AsGa₆Sb₅ in No. 156 by DFT-r2SCAN => volume of the unit cell 334.1 Å³, number of atoms in the cell 12
Al₂As₂EuO₇ in No. 155 by DFT-r2SCAN => cell volume (hexagonal axes) 549.7 Å³, number of atoms in the cell 36, volume per atom 15.27 Å³